First-principles data

Yb-Au-In compound YbAuIn2 (Cmcm, No. 63), (001) surface, d_slab = 3.8 Å
functional: HSE06
work function: 3.84 eV

PrCo2In (Pmma), (001) surface, ending in In over Pr
functional: r2SCAN
work function: 3.54 eV

mercury cadmium oxide HgCd5O6 (C2/m, No. 12), (10-1) surface, top layer HgCd5O6, then HgCd5O6
functional: r2SCAN
work function: 4.80 eV

(001)-oriented K2NiF4-type Sr2RuO4 surface, d_slab = 12.7 Å
functional: LDA
work function: 2.75 eV

Au3In, (001) film, about 10 Å thick, with Al for the outermost In
functional: BEEF-vdW
work function: 5.29 eV

Sc-Co-Ni compound Sc5CoNi4 (P4/mmm, No. 123), (110) surface, d_slab = 6.6 Å
functional: HISS
remark: doubtful
work function: 3.82 eV

SrRh2 (Fd-3m), (100) surface, ending in 2 Rh over Sr
functional: r2SCAN
work function: 3.79 eV

hafnium tantalum nitride Hf2Ta4N3 (P42/mnm, No. 136), (102) surface
functional: r2SCAN
work function: 3.65 eV

Y-Ni-In compound YNiIn2 (Cmcm, No. 63), (041) surface, non-spin-polarized
functional: r2SCAN
work function: 3.78 eV

tungsten cobalt boride W2CoB2 (Immm, No. 71), (011) surface, top layer WB, then WB
functional: r2SCAN
work function: 4.13 eV

NiAuF (Cmc21), (021) surface, ending in half a plane of Au over Au and Ni
functional: r2SCAN
work function: 4.48 eV

Ni-Pt compound NiPt3 (I4/mmm, No. 139), (001) surface, top layer NiPt, then 2 Pt
functional: r2SCAN
work function: 5.35 eV